Simulation summary

Task: estimate the HSE06 hybrid DFT result for AlScO3 perovskite in Pnma.
Answer: lattice contribution to the a-axis thermal conductivity at 300 K (HSE06 + BTE) 10.83 W/m-K, lattice thermal conductivity along the b axis at 300 K from the Boltzmann transport equation with HSE06 10.09 W/m-K, lattice thermal conductivity along the c axis at 300 K (BTE, HSE06) 11.67 W/m-K, thermal-conductivity-weighted median phonon mean free path at 300 K from HSE06 BTE calculations 38.3 nm, direction-averaged LTC in the isotopically pure limit at 300 K (phonon BTE at the HSE06 level) 10.90 W/m-K and four-phonon scattering fraction for heat-carrying phonons at 300 K (BTE, HSE06) 8.0 %